Simulation summary

When a GaZr₂(101) slab in I4/mcm (10.5 Å slab) is calculated with r2SCAN, the DOS within ~0.2 eV of EF is 0.936 states/eV per atom.
We ran r2SCAN on Cu₂O (dopant: N, doping density: 10^15.1/cm³, growth: 900 °C at anion share 0) and found that its log₁₀ of the hole density in cm⁻³ is 20.28.